DFT results

Task: estimate the PBEsol result for Sr2ZrRuO6 (P4/mmm) (remark: not the ground state; doubtful).
Answer: conventional cell volume 130.2 Å³ and number of atoms in the cell 10

Task: estimate the rev-vdW-DF2 result for TaTiSi2 (Amm2).
Answer: conventional cell volume 119.8 Å³ and number of formula units Z 2

Q: What does r2SCAN give for ZnNi₂O₃(O₂) (C2/m)?
A: The conventional cell volume is 339.5 Å³ and the number of formula units Z is 4.

Q: What does r2SCAN give for YMn₂B₂ (C2/c)?
A: The conventional cell volume is 265.2 Å³, the number of atoms in the cell is 20 and the volume per atom is 13.26 Å³.

Task: estimate the LAK result for L12 Pt₃Fe (remark: not the ground state).
Answer: conventional cell volume (4 atoms) 61.35 Å³

Task: estimate the HSE06 result for antiperovskite Sc₃InN.
Answer: conventional cell volume 88.06 Å³ and number of atoms in the cell 5

Q: What does vdW-DF-cx give for rock-salt CaS (Fm-3m)?
A: The conventional cell volume is 181.9 Å³ and the number of formula units Z is 4.

Task: estimate the SevenNet-0 (machine-learned potential) result for Ga₂AsSb (P2₁).
Answer: conventional cell volume 177.1 Å³ and number of formula units Z 2